DFT results

r2SCAN meta-GGA predicts that WC-type TaAs has a density of 12.23 g/cm³ and a states at Fermi level of 0.14 per eV per atom.
PET-OMAD-S (machine-learned potential) predicts that PbCdTe2 in P3m1 has a volume of 40 Å³ per atom.
r2SCAN meta-GGA gives cubic Laves phase YCo$_2$ a density of 7.44 g/cm³, a cohesive energy of 4.61 eV/atom and a states at Fermi level of 1.05 per eV per atom.
r2SCAN meta-GGA predicts that ZrTaB4 in P6/mmm has a spin polarisation of the current, negative for the minority spin of 0.0 %, a lowest plasma frequency of any direction of 7.02 eV, a highest plasma frequency of any direction of 7.55 eV, a resistivity times mean free path of 9.0 10⁻¹⁶ Ω m², a resistivity times mean free path, along the best axis of 8.6 10⁻¹⁶ Ω m² and a resistivity times mean free path, along the worst axis of 10.0 10⁻¹⁶ Ω m².
r2SCAN+D3(BJ)-ATM predicts that Sc$_3$GaO$_6$ in R3 (at 5 GPa) (remark: doubtful) has a mean electron mass of 0.96 electron masses.
r2SCAN meta-GGA predicts that HSi$_3$O$_5$F in Ama2 has a density of 1.46 g/cm³, an energy above competing phases of 31 meV/atom and a cohesive energy of 5.80 eV/atom.
PET-OMat-S (machine-learned potential) gives delta′-Ti$_2$N a lowest optical phonon at the zone centre (negative if imaginary) of 206.3 cm⁻¹.
DFT-LDA gives NbRu2Ta in Fm-3m a lowest optical phonon at the zone centre (negative if imaginary) of 100.3 cm⁻¹.
GLLB-SC predicts that ordered Mg$_{0.5}$Cd$_{0.5}$Se in R-3m has a mean electron mass of 0.26 electron masses.
DFT-LDA gives ordered Mg$_2$Sn$_{0.5}$Ge$_{0.5}$ in P4/mmm an energy of mixing from Mg2Ge and Mg2Sn in the Fm-3m structure of 14.30 meV/atom.
r2SCAN meta-GGA predicts that Li2YCu2Si2 in R-3m has a resistivity at 300 K of a square wire 8 nm wide in r2SCAN of 20.8 μΩ cm.
SevenNet-l3i5 (machine-learned potential) gives L12 PtCu$_3$ (+0.75% biaxial strain in the (111) plane) an energy relative to the unstrained cell of 1.336 meV/atom and a mean in-plane stress, positive in tension of 2.170 GPa.
r2SCAN+U gives BaCo$_2$O$_4$ in Cmce a volume of 16 Å³ per atom.
DFT (PBE) predicts that FeRhAs in Pnma has a density of 9.13 g/cm³, an energy above competing phases of 144 meV/atom, a cohesive energy of 4.71 eV/atom and a states at Fermi level of 0.51 per eV per atom.
r2SCAN+rVV10 predicts that PbBiF5 in P4/nmm has a net moment of 0.0 μB per atom.
r2SCAN meta-GGA gives AlB2-type YB$_2$ (+1% uniaxial strain along [11-20]) a lowest optical phonon at the zone centre (negative if imaginary) of 351.1 cm⁻¹, an electron-phonon coupling constant λ of 0.417 and an electrons' mean free path at 300 K of 9.518 nm.
DFT (PBEsol) predicts that Na$_2$(NO$_2$)(NO$_3$) in P1 has an energy of formation of -1.0 eV per atom.
DFT (PBE) predicts that La$_2$Y$_4$O$_9$ in C2/m has a volume of 15 Å³ per atom.
HSE06 hybrid DFT gives RbBiTe$_2$ in R-3m a theoretical least direct gap of 1.85 eV.
r2SCAN meta-GGA gives KAlTe$_2$ in I-42d a volume of 36 Å³ per atom.
r2SCAN meta-GGA predicts that Mn$_5$Fe$_2$S$_8$ in Pm has a theoretical least direct gap of 0.93 eV.
r2SCAN meta-GGA gives Sc$_6$NiRuGa in Immm a density of 4.62 g/cm³, a cohesive energy of 4.68 eV/atom and a states at Fermi level of 0.83 per eV per atom.
HSE06 hybrid DFT gives Bi$_2$InS$_4$I in C2/m a theoretical least direct gap of 2.14 eV.
r2SCAN+rVV10 gives cubic perovskite RbPbCl3 in Pm-3m a net moment of 0.0 μB per atom.